Simulation summary

HSEsol predicts that BaIn2Se4 in Fddd, #70 has a net moment per formula unit of 0.00 μB.

DFT-HSE06 predicts that Ba2MnSe4 in Fmmm, #69 (remark: not the ground state) has a total magnetic moment of 0.01 μB/formula unit.

DFT-HSE06 gives Mg2CdZn2Se5 in Imm2, #44 a net moment per formula unit of 0.00 μB.

DFT-r2SCAN gives B2 ZrCo in Pm-3m, #221 a total magnetic moment of 0.99 μB per formula unit.

DFT-r2SCAN gives MnAgAu2 in I-4m2, #119 a total spin moment per formula unit of 0.00 μB.

vdW-DF-cx gives Rb3Rh2I9 in R3m, #160 a magnetic moment of 0.00 μB/formula unit.

DFT-PBEsol gives Ti2CrN3 in I4/mmm, #139 (remark: other calculations of this phase find no net moment) a magnetic moment per formula unit of 1.94 μB.

DFT-r2SCAN predicts that NbWS4 in P-6m2, #187 has a net magnetic moment of 0.00 μB/formula unit.

HSE06+D3(BJ) gives FeTaTe3 in P21/m (remark: other calculations of this phase find no net moment) a total spin moment of 2.55 μB/formula unit.

BLYP gives TaTiN2 in P-6m2, #187 a total magnetic moment of 0.00 μB/formula unit.

PBEsol+SOC predicts that CoC4N6 in P42/mnm (remark: another spin order may be lower) has a net moment of 3.00 μB/formula unit.

r2SCAN+rVV10 gives La3Au3Sb4 in I-43d, #220 a magnetic moment of 0.00 μB/formula unit.

r2SCAN+rVV10 gives Ti3SnB in Pm-3m, #221 a total spin moment per formula unit of 0.00 μB.

DFT-r2SCAN gives Nb3WIr2Pt6 in Pmm2, #25 a total spin moment per formula unit of 0.00 μB.

DFT-PBE gives TbFeH3 in Pm-3m (remark: 4f moments left out) a total spin moment of 0.00 μB per formula unit.

DFT-r2SCAN gives Gd2AsO2 in P-1, #2 a total magnetic moment per formula unit of 0.00 μB.

LDA (VWN)+U gives CdCl2-type NiCl2 (remark: other calculations of this phase find no net moment) a total magnetic moment per formula unit of 2.00 μB.

DFT-r2SCAN predicts that Fe6GaAl in P4/mmm, #123 has a magnetic moment per formula unit of 14.5 μB.

DFT (LDA) predicts that HgMnTe2 in P-3m1, #164 (remark: doubtful: it relaxed to a cell whose proportions differ from the given one's by over 8%; another spin order may be lower) has a total magnetic moment per formula unit of 3.01 μB.

DFT-PBE predicts that Ni2AsSe in P-6m2, #187 has a net magnetic moment of 0.00 μB/formula unit.

DFT-r2SCAN predicts that Tl2MnGe2O6 in Fdd2, #43 (remark: another spin order may be lower) has a total spin moment per formula unit of 4.99 μB.

DFT-r2SCAN gives W3As2O12 in P31m a net magnetic moment per f.u. of 0.00 μ_B.

r2SCAN+rVV10 predicts that CsHgSI in P21/m, #11 has a total magnetic moment of 0.00 μB per formula unit.

r2SCAN+U gives FePO4 in I41md a magnetic moment of 0.00 μB/formula unit.